Crystal, Symmetry, System, Method, Remark, Result
rhombohedral NaRb3Cs4H8, "R-3m, rhombohedral", -, r²SCAN+rVV10, -, energy above hull 42 meV/atom; cohesive energy 1.84 eV/atom; density 3.15 g/cm³
CoSn4, I41/acd, -, DFT-r2SCAN, -, "sizes of spin moments (with spin-orbit coupling, Co) 0.34 μB"
orthorhombic ZnMg3Se2S2, "Cmm2, orthorhombic", 1/1 SL, PBEsol+D3, -, energy of formation -1.19 eV/atom
Ag7Sn, Fm-3m, -, HSE12, -, lowest optical phonon at the zone centre (negative if imaginary) 65.95 cm⁻¹
tetragonal Hf2CoN2, "I4/mmm, tetragonal", -, DFT-r2SCAN, -, energy of formation -1.55 eV/atom
orthorhombic PtO2(010)/tetragonal CuBSe2(101) junction, -, -, r²SCAN+rVV10, -, work of separation 1.81 J/m²; shortest distance across 1.31 Å; interface dipole 1.98 eV
monoclinic C14H24O2, "P2_1, monoclinic", -, r²SCAN+rVV10 shifted to the HSE06 gap, -, onset of direct absorption at 1 per μm 5.58 eV; calculated onset above band gap 0.05 eV; onset of direct absorption at 10 per μm 7.60 eV; direct absorption at 589 nm 0.00 per μm; efficiency of an ideal solar cell 0.5 μm thick by direct absorption 0.0 %
tetragonal AlInCu2Te4, "I-42m, tetragonal", evaluated at temperature T = 300 K, r²SCAN+rVV10, -, frequency below which heat is carried (50%) 29 cm-1; frequency below which heat is carried (90%) 68 cm-1
monoclinic UHg2Rb2Br6, "C2/m, monoclinic", -, r²SCAN+rVV10, -, "sizes of spin moments (with spin-orbit coupling, U) 1.83 μB"
tetragonal Rh2ErB2C, "I4/mmm, tetragonal", -, DFT-r2SCAN, -, plasma frequency 4.69 eV; rms Fermi velocity 5.53 ×10⁵ m/s; resistivity times mean free path 13.6 ×10⁻¹⁶ Ω m²; lowest plasma frequency 4.38 eV; highest plasma frequency 4.83 eV; resistivity times mean free path along best axis 13.0 ×10⁻¹⁶ Ω m²
tetragonal Ga3Fe2Mn4, "I4/mmm, tetragonal", -, DFT-r2SCAN, -, mean surface energy of the equilibrium shape 1.37 J/m²; flatness of the equilibrium shape 1.09; elongation of the equilibrium shape 1; formation energy of a 5 nm particle 0.045 eV per atom
monoclinic InSb2S4I, "C2/m, monoclinic", -, r²SCAN+rVV10, -, field gradient Vzz (In) -4.12 ×10²¹ V/m²; field gradient's asymmetry (In) 0.65; quadrupole coupling size (In) 76.8 MHz; highest NQR line (In) 12.4 MHz; field gradient Vzz (Sb) -14.5 ×10²¹ V/m²; field gradient's asymmetry (Sb) 0.49
monoclinic VCu2LiSeS3, "Cm, monoclinic", -, DFT (LDA), doubtful, mean electronic relative permittivity 6.318; long-wavelength refractive index (mean over directions) 2.514
cubic BiCu6Y12, "Im-3, cubic", -, DFT-r2SCAN, -, field gradient Vzz (Bi) 0.00 ×10²¹ V/m²
SnTe0.5As0.5, Fm-3m, random alloy, r²SCAN+rVV10, -, mixing energy 49.5 meV/atom; interaction parameter 0.396 eV per shared site; density 6.63 g/cm³; volume above Vegard's law 0.7 %
monoclinic CoNi2Na3O6, "C2/m, monoclinic", -, r²SCAN+U, -, Curie Weiss temperature 98 K
Ca2Pt3AuZn4, P-4m2, -, DFT-r2SCAN, -, plasma frequency 4.76 eV; rms Fermi velocity 7.09 ×10⁵ m/s; resistivity times mean free path 16.3 ×10⁻¹⁶ Ω m²; lowest plasma frequency 4.70 eV; highest plasma frequency 4.79 eV; resistivity times mean free path along best axis 15.9 ×10⁻¹⁶ Ω m²
triclinic HfHgCuNaSSe3, "P1, triclinic", -, DFT-HSE06, -, calculated band gap 1.41 eV
monoclinic SrPuP2O8, "C2/m, monoclinic", -, DFT-r2SCAN, -, energy of formation -2.98 eV/atom
orthorhombic ordered In0.125Ga0.75Al0.125, "Amm2, orthorhombic", -, DFT-r2SCAN, -, colour CIELAB (L*) 96; colour CIELAB (a*) 0.00; colour CIELAB (b*) 0.00; colour CIELAB (C*) 0.00
orthorhombic VCrO5, "Pnma, orthorhombic", -, r²SCAN+U, -, electron density of states mass 3.5 m_e; effective density of conduction states at 300 K 1.7e+20 per cm³; distance to the next conduction band of its spin 0.00 eV; hole mass 26 m_e; hole density of states mass 18 m_e; effective density of valence states at 300 K 1.9e+21 per cm³
monoclinic FeSbO2F2, "C2/c, monoclinic", -, r²SCAN+U, -, "electrons per atom (filled shells, O 2p) 5.1; band centre from the valence band top (filled shells, O 2p) -3.34 eV; electrons per atom (filled shells, F 2p) 5.7; band centre from the valence band top (filled shells, F 2p) -4.80 eV"
rhombohedral magnesium zirconium trioxide, "R3c, rhombohedral", -, DFT-r2SCAN, without LO-TO splitting, top optical phonon 739 cm-1
Ra2YBiO6, Fm-3m, -, DFT-HSE06, -, calculated least direct gap 3.58 eV; calculated band gap with spin-orbit coupling 3.61 eV; calculated least direct gap with spin-orbit coupling 3.61 eV